Computed values

[PBEsol + spin-orbit coupling] WNiP (P-62m): phonon energy below which half of the resistivity at 77 K lies = 15 meV
[DFT-r2SCAN] SrAl2 (Imma): phonon energy below which half of the resistivity at 77 K lies = 16 meV
[DFT-r2SCAN] Sc4Se3S (Cmmm): phonon energy below which half of the resistivity at 77 K lies = 12 meV
[DFT-r2SCAN] Sc2Ru12P7 (P-6, No. 174): phonon energy below which half of the resistivity at 77 K lies = 18 meV